Simulation summary

formula & symmetry & case & theory & remark & result \\
\hline
Al1 Si2 Y2 & Immm & +0.5% biaxial strain in the (001) plane & hybrid DFT (HSE06) & - & density of states within about 0.2 eV of the Fermi level 0.386 states/eV per atom; energy relative to the unstrained cell 0.585 meV/atom; mean in-plane stress, positive in tension 0.851 GPa \\
Ba3Sn2 & P4/mbm & - & r2SCAN+rVV10 & the magnetic order is undecided & net moment 0.09 μB per atom \\
MnRhSe2 & Pmm2 & - & r2SCAN+rVV10 & - & net moment 0.00 μB per atom \\
SrGa2O4 & P21 & Sr on Ga's site, site 2a at 0.27 0.34 0.2, in the growth that favours it most & r2SCAN with HSE06 band edges & further charges may be stable & formation energy with Fermi level in mid gap 2.78 eV \\
Ag1 Se3 Ta1 & Cmcm & - & PET-OMat-S (machine-learned potential) & without LO-TO splitting & top optical phonon 226 cm⁻¹ \\
CrBrCl2 & C2/m & - & r2SCAN+U+rVV10 shifted to the HSE06 gap & - & onset of direct absorption at 1 per μm 3.57 eV; calculated onset above band gap 0.26 eV; onset of direct absorption at 10 per μm 3.78 eV; direct absorption at 589 nm 0.00 per μm; efficiency of an ideal solar cell 0.5 μm thick by direct absorption 1.0 % \\
Sr2CuAuAs2 & P-6m2 & - & DFT (r2SCAN) & - & electrons per atom (filled shells, Cu 3d) 9.8; band centre from the Fermi level (filled shells, Cu 3d) -3.44 eV; electrons per atom (filled shells, Au 5d) 9.6; band centre from the Fermi level (filled shells, Au 5d) -5.62 eV; electrons per atom (filled shells, As 4s) 1.8; band centre from the Fermi level (filled shells, As 4s) -11.70 eV \\
C$_8$H$_{12}$N$_2$O$_6$ & P2$_1$/c & - & r2SCAN+rVV10 shifted to the HSE06 gap & - & refractive index at long wavelengths 1.71; electronic permittivity 2.93; refractive index at 589 nm 1.76; birefringence at long wavelengths 0.213; birefringence at 589 nm 0.254; Abbe number 21 \\
C15H10ClNO & P-1 & - & r2SCAN with spin–orbit coupling & - & r2SCAN gap with the coupling 3.30 eV \\
Al3InSe4 & Pm-3m & - & DFT (r2SCAN) & doubtful & density of states within about 0.2 eV of the Fermi level 0.466 states/eV per atom \\
Ba2 Cu1 Pd6 Sb1 & C2/m & - & DFT (r2SCAN) & - & plasma frequency 2.50 eV; rms Fermi velocity 4.04 ×10⁵ m/s; resistivity times mean free path 33.1 ×10⁻¹⁶ Ω m²; lowest plasma frequency 2.03 eV; highest plasma frequency 2.75 eV; resistivity times mean free path along best axis 28.4 ×10⁻¹⁶ Ω m² \\
I4 K1 Na1 Rb2 & P2/m & - & r2SCAN shifted to the HSE06 gap with spin–orbit coupling & - & refractive index at long wavelengths 1.74; electronic permittivity 3.03; refractive index at 589 nm 1.78; birefringence at long wavelengths 0.004; birefringence at 589 nm 0.004; Abbe number 25 \\
BaSr2As2 & P-3m1 & holes & HSE06 with spin–orbit coupling & - & Seebeck coefficient at 900 K (doping 1e+18 per cm³) 799 μV/K; Seebeck coefficient at 900 K (doping 1e+19 per cm³) 600 μV/K; Seebeck coefficient at 900 K (doping 1e+20 per cm³) 402 μV/K; Seebeck coefficient at 900 K (doping 1e+21 per cm³) 204 μV/K \\
Mo1 Nb2 W1 & P4/mmm & - & BEEF-vdW & - & density of states within about 0.2 eV of the Fermi level 0.603 states/eV per atom; mean Fermi velocity 7.284 10⁵ m/s \\
Cs3 I4 Re3 S4 & Fm$\bar{3}$m & - & hybrid DFT (HSE06) & - & calculated least direct gap 3.31 eV; calculated band gap with spin-orbit coupling 2.94 eV; calculated least direct gap with spin-orbit coupling 2.96 eV \\
Hf4SiP & P4/mcc & - & hybrid DFT (HSE06) & - & calculated band gap 0.00 eV \\